Simulation summary

Compound, Symmetry, Theory, Result
Ca2ZnSi2O7, P-421m, B3LYP, cell volume 314.4 Å³; number of atoms in the cell 24
NaCl-type thorium monoantimonide, -, r2SCAN+rVV10, cell volume V 256.2 Å³; number of atoms in the cell 8
trigonal W₃NbS₅Se₃, No. 156, rev-vdW-DF2, unit cell volume (Z = 1) 230.6 Å³
monoclinic K₂Mn₃I₈, No. 12, r2SCAN+U+rVV10, unit cell volume 1012 Å³; number of formula units Z 2; volume per atom 38.93 Å³